First-principles data

## La5Ni2Si (I4/mcm)
r²SCAN results
N_5d(EF) of La in states/(eV·La atom): 0.77
N_4f(EF) of La in states/(eV·La atom): 0.076
N_3d(EF) of Ni in states/(eV·Ni atom): 0.29
N_3p(EF) of Si in states/(eV·Si atom): 0.21

## AgP2Se6 (C2/c)
r2SCAN+rVV10 results
N_4d(EF) of Ag in states/(eV·Ag atom): 0.19
N_3p(EF) of P in states/(eV·P atom): 0.030
N_4p(EF) of Se in states/(eV·Se atom): 0.51

## LaAu2Ga2Sn (P-3m1)
r²SCAN results
N_5p(EF) of Sn in states/(eV·Sn atom): 0.27

## Ba2Cu3P4 (Ibam)
r²SCAN results
N_5d(EF) of Ba in states/(eV·Ba atom): 0.12
N_3d(EF) of Cu in states/(eV·Cu atom): 0.17
N_3p(EF) of P in states/(eV·P atom): 0.38

## TiCoC (P-62m)
r²SCAN results
N_3d(EF) of Ti in states/(eV·Ti atom): 0.40
N_3d(EF) of Co in states/(eV·Co atom): 0.35
N_2p(EF) of C in states/(eV·C atom): 0.10

## Cs2Mo3As3 (P-6m2)
r2SCAN+rVV10 results
N_4d(EF) of Mo in states/(eV·Mo atom): 0.54
N_4s(EF) of As in states/(eV·As atom): 0.009
N_4p(EF) of As in states/(eV·As atom): 0.31